Calculated properties

crystal, method, unrelaxed work of separation [J/m²], spacing [Å], work function of the contact [eV], change of vacuum level on adding the sheet [eV]
single-layer GaTe contacted by PtTe2, r2SCAN+rVV10, 0.292, 3.351, 4.408, -0.084